DFT results

Within PET-OMAD-S (machine-learned potential), Sc2MoB6 (P6/mmm) is found to have a unit cell volume of 82.44 Å³ and a number of formula units Z of 1. diamond-cubic germanium was studied in vdW-DF2, where its unit cell volume equals 216.4 Å³ and its number of atoms in the cell equals 8. SrAu2GaSn (I-4m2) was studied in DFT (PBEsol), where its unit cell volume (Z = 2) equals 229.5 Å³. Within DFT (PBEsol), YVNi2Sn2 (R3m) is found to have a unit cell volume (hexagonal axes) of 331.6 Å³ and a number of atoms in the cell of 18. BaSiN2 (I-42d) was studied in LAK, where its unit cell volume (16 atoms) equals 234.6 Å³. LaOBiS2 (P4/nmm) was studied in rev-vdW-DF2, where its unit cell volume (Z = 2) equals 228.2 Å³. Ag2CdSiS4 (Pmn2_1) was studied in r2SCAN meta-GGA, where its unit cell volume (16 atoms) equals 356.0 Å³. HfCl4 (P2/c) was studied in vdW-DF-cx, where its unit cell volume (Z = 2) equals 268.8 Å³. lutetium disilicate (C2/m) was studied in DFT-LDA, where its unit cell volume equals 269.8 Å³, its number of formula units Z equals 2 and its volume per atom equals 12.26 Å³. Within DFT (PBEsol), NbAu4 (I4/m) is found to have a unit cell volume (Z = 2) of 169.5 Å³. Ba3SrSc2Ta2O12 (Pn-3m) was studied in r2SCAN meta-GGA, where its unit cell volume equals 551.6 Å³ and its number of formula units Z equals 2. Within PET-MAD-S 1.6+D3(BJ) (machine-learned potential), Mg6SeTe5 (P-3m1) is found to have a unit cell volume (Z = 1) of 296.8 Å³. chromium(III) nitride (P-6m2) was studied in MS2, where its unit cell volume equals 15.81 Å³, its number of atoms in the cell equals 2 and its volume per atom equals 7.905 Å³. Within PET-OMat-S (machine-learned potential), tetragonal lead titanium oxide is found to have a unit cell volume of 70.17 Å³ and a number of atoms in the cell of 5. Within SevenNet-0 (machine-learned potential), ThZr2O6 (P-31m) is found to have a unit cell volume of 131.6 Å³, a number of atoms in the cell of 9 and a volume per atom of 14.62 Å³. Within r2SCAN meta-GGA, Mg3CoU2Ru3SbO20 (Cmm2) is found to have a unit cell volume of 671.4 Å³ and a number of formula units Z of 2.